Simulation summary

With r²SCAN+rVV10, we obtain for Cs2SrPbF6 (I4/m, no. 87) a volume of 21.4 Å³ per atom.